DFT results

Al$_2$O$_2$BrCl in Amm2, orthorhombic by r²SCAN+rVV10 → theoretical bandgap 5.0 eV
AuHgPb in F$\bar{4}$3m, cubic by DFT (r2SCAN) → formation energy -0.1 eV/atom